According to DFT-r2SCAN, RbMnCrS2 (P42/mmc) has a net moment per formula unit of 0.00 μB.

According to HSE06+D3, BSe (P63/mmc) has a net moment per formula unit of 0.00 μB.

At the DFT-r2SCAN level, Cd3Te2S (P3m1) shows a net moment per formula unit of 0.00 μB.

At the vdW-DF-cx level, FeCo4 (Immm, No. 71) (remark: another spin order may be lower) shows a net moment per formula unit of 9.02 μB.